Calculated properties

Task: estimate the r²SCAN result for the yttrium platinum arsenide Y<sub>2</sub>PtAs<sub>2</sub> [P6<sub>3</sub>mc].
Answer: wavelength of the reflectance dip 530 nm and reflectivity at the dip 37 %